Simulation summary

Na1 Nb1 Te2 in No. 160, gap: HSE06, wavelength: 1064, thickness: 500 | r2SCAN+rVV10 with independent particles and HSE06's gap, at long wavelengths | long-wave refractive index by independent particles: 3.65 | long-wave birefringence by independent particles: 0.847
Cl6 Hg1 Zn2 in No. 12, gap: HSE06, wavelength: 589, thickness: 500 | r2SCAN+rVV10 with independent particles and HSE06's gap, at long wavelengths | long-wave refractive index by independent particles: 1.89 | long-wave birefringence by independent particles: 0.115
Be1 C3 Mg1 Si2 in No. 194, gap: HSE06, wavelength: 589, thickness: 500 | r2SCAN with independent particles and HSE06's gap, at long wavelengths | long-wave refractive index by independent particles: 2.62 | long-wave birefringence by independent particles: 0.337
TaBO4 in I41/amd, gap: HSE06, wavelength: 589, thickness: 500 | r2SCAN with independent particles and HSE06's gap, at long wavelengths | long-wave refractive index by independent particles: 2.09 | long-wave birefringence by independent particles: 0.061
Al3 As1 S2 Se1 in No. 6, gap: HSE06, wavelength: 589, thickness: 500 | r2SCAN with independent particles and HSE06's gap, at long wavelengths | long-wave refractive index by independent particles: 2.38 | long-wave birefringence by independent particles: 0.084
Cs2ScInBr6 in Fm-3m, gap: G0W0, wavelength: 589, thickness: 500 | r2SCAN+rVV10 with independent particles and G0W0's gap, at long wavelengths | long-wave refractive index by independent particles: 1.84 | long-wave birefringence by independent particles: 0.000
Li2C2O4 in P-1, gap: HSE06, wavelength: 589, thickness: 500 | r2SCAN with independent particles and HSE06's gap, at long wavelengths | long-wave refractive index by independent particles: 1.61 | long-wave birefringence by independent particles: 0.341
As1 Hg1 S3 in No. 2, gap: HSE06, wavelength: 589, thickness: 500 | r2SCAN with independent particles and HSE06's gap, at long wavelengths | long-wave refractive index by independent particles: 2.80 | long-wave birefringence by independent particles: 0.144
Cu1 Hf1 K1 S3 in No. 63, gap: HSE06, wavelength: 589, thickness: 500 | r2SCAN with independent particles and HSE06's gap, at long wavelengths | long-wave refractive index by independent particles: 2.54 | long-wave birefringence by independent particles: 0.360
Cr4 K2 O13 in No. 5, gap: HSE06, wavelength: 589, thickness: 500 | r2SCAN with independent particles and HSE06's gap, at long wavelengths | long-wave refractive index by independent particles: 1.91 | long-wave birefringence by independent particles: 0.101
Pt3 Sb4 Th3 in No. 220, gap: HSE06, wavelength: 589, thickness: 500 | r2SCAN+rVV10 with independent particles and HSE06's gap, at long wavelengths | long-wave refractive index by independent particles: 4.42 | long-wave birefringence by independent particles: 0.000
Ag1 Te2 Tm1 in No. 156, gap: HSE06, wavelength: 589, thickness: 500 | PBE with independent particles and HSE06's gap, at long wavelengths | long-wave refractive index by independent particles: 2.97 | long-wave birefringence by independent particles: 0.052
Sb1 Te3 Tl3 in No. 1, gap: HSE06, wavelength: 589, thickness: 500 | r2SCAN+rVV10 with independent particles and HSE06's gap, at long wavelengths | long-wave refractive index by independent particles: 4.26 | long-wave birefringence by independent particles: 0.708
Ga1 Na1 O5 Zn3 in No. 1, gap: HSE06, wavelength: 589, thickness: 500 | r2SCAN with independent particles and HSE06's gap, at long wavelengths | long-wave refractive index by independent particles: 1.84 | long-wave birefringence by independent particles: 0.004
Na3AuTe2 in R-3c, gap: own, wavelength: 589, thickness: 500 | r2SCAN+rVV10 with independent particles and r2SCAN+rVV10's gap, at long wavelengths | long-wave refractive index by independent particles: 2.41 | long-wave birefringence by independent particles: 0.660
Bi1 I1 O1 in No. 12, gap: HSE06, wavelength: 589, thickness: 500 | r2SCAN+D4 with independent particles and HSE06's gap, at long wavelengths | long-wave refractive index by independent particles: 2.51 | long-wave birefringence by independent particles: 0.571
Cl2 Nb1 O1 in No. 5, gap: HSE06, wavelength: 468, thickness: 500 | r2SCAN+rVV10 with independent particles and HSE06's gap, at long wavelengths | long-wave refractive index by independent particles: 2.27 | long-wave birefringence by independent particles: 0.483
O1 Sn1 in No. 63, gap: HSE06, wavelength: 589, thickness: 500 | r2SCAN+rVV10 with independent particles and HSE06's gap, at long wavelengths | long-wave refractive index by independent particles: 2.21 | long-wave birefringence by independent particles: 0.176; vs experiment: O1 Sn1 (P4/nmm): refractive index 2.78 (at 589 nm)
F5 Rb1 Sb1 Tl1 in No. 8, gap: HSE06, wavelength: 589, thickness: 500 | r2SCAN+rVV10 with independent particles and HSE06's gap, at long wavelengths | long-wave refractive index by independent particles: 1.73 | long-wave birefringence by independent particles: 0.048
Li1 Sb1 Te2 in No. 166, gap: HSE06, wavelength: 589, thickness: 500 | r2SCAN+rVV10 with independent particles and HSE06's gap, at long wavelengths | long-wave refractive index by independent particles: 4.30 | long-wave birefringence by independent particles: 0.345
Cs1 K1 P3 in No. 69, gap: HSE06, wavelength: 589, thickness: 500 | r2SCAN with independent particles and HSE06's gap, at long wavelengths | long-wave refractive index by independent particles: 2.47 | long-wave birefringence by independent particles: 0.611
Ca1 Li1 P1 in No. 129, gap: own, wavelength: 589, thickness: 500 | r2SCAN with independent particles and LAK's gap, at long wavelengths | long-wave refractive index by independent particles: 2.71 | long-wave birefringence by independent particles: 0.002